Computed values

Calculations on Fe3Ir in P4/mmm with r2SCAN (remark: metallic, and in good metals electrons carry most of the heat) yield a ratio of bulk modulus to shear modulus of 2.20, a v_l of 5.45 km s⁻¹, a transverse sound velocity of 2.90 km s⁻¹, a Debye sound velocity v_D of 3.24 km s⁻¹, a characteristic Debye temperature Θ of 413 K and a κ_ph,min of 1.2 W m-1 K-1.
With r2SCAN+rVV10, we obtain for LiInNpBr6 (lithium indium neptunium bromide) in P-31c a formation energy per atom of -1.45 eV per atom.
Calculations on the Ba-Ni-Rh-Zn compound Ba4NiRh2Zn in P-6m2 with r2SCAN+rVV10 yield a density of states at the Fermi level of 0.35 per eV per atom.
Calculations on the Ni-In-Sn compound Ni3In2Sn in P6/mmm with r2SCAN yield a plasma frequency ω_p of 5.1 eV, a ⟨v_F²⟩^(1/2) of 0.51 ×10⁶ m/s, a total DOS at the Fermi level (both spins) of 0.64 per eV per atom, an electron–phonon coupling constant λ of 0.21, a λ_tr of 0.22 and a phonon energy at 50% of the integrated transport EPC strength λ_tr of 17 meV.
Calculations on Rh2In3 in P-3m1 with PBEsol yield a bulk resistivity at room temperature of 14.9 μΩ·cm.
With PET-MAD-S 1.6 (machine-learned potential), we obtain for BaPdZnGa in R3m a lowest optical-branch frequency at the BZ center (negative for an imaginary mode) of 62.21 cm-1.
Calculations on GdScO2 (gadolinium scandium oxide) in R-3m with optB86b-vdW+U yield a net spin moment of 1.75 μ_B/atom.
Calculations on C5H10Ag2N4S2 in P2/c with HSE06 yield a calculated E_g^dir of 4.69 eV and a calculated energy gap including spin-orbit interaction of 4.49 eV.
Calculations on HfTiBr6 (hafnium titanium bromide) in Fm-3m with PBEsol+DMFT (remark: not the ground state) yield a maximum long-time d-shell magnetic moment in the paramagnetic phase of 1.934 μ_B and a maximum short-time (τ = 0) d-shell moment of 2.099 μ_B.
With Stillinger-Weber (force field), we obtain for Cd2Hg2ZnTe5 (cadmium mercury zinc telluride) in I-4m2 a volume per atom of 32.7 Å³ per atom.
With r2SCAN+rVV10 with HSE06 band edges, we obtain for an orthorhombic SiSe2(110)/zircon-type TaBO4(110) heterostructure a band offset VBM(SiSe2) − VBM(TaBO4) of 3.21 eV and a band offset CBM(SiSe2) − CBM(TaBO4) of 0.575 eV.
Calculations on AsSBr in P21/c with r2SCAN+rVV10 yield a closest As–S contact distance of 2.28 Å and a closest As–Br contact distance of 2.45 Å.